First-principles data

| formula | space group | theory | result |
|---|---|---|---|
| B4P3Sb | P3m1 | GFN1-xTB (tight binding) | cell volume V (Z = 1) 104.7 Å³; volume per atom 13.09 Å³ |
| LiCuIn2Te4 | I-42m | PBE0-1/3 | conventional cell volume (16 atoms) 501.9 Å³ |